half-Heusler MgLiAs | AFQMC on cohesion (against r2SCAN) | AFQMC correction to the cohesive energy: -0.01 eV per atom
MoLiAsS (#160) | AFQMC on cohesion (against r2SCAN+rVV10) | AFQMC correction to the cohesive energy: 0.19 eV per atom
Sr3SnS4 (Cmmm) | AFQMC on cohesion (against r2SCAN+rVV10) | AFQMC correction to the cohesive energy: -0.12 eV per atom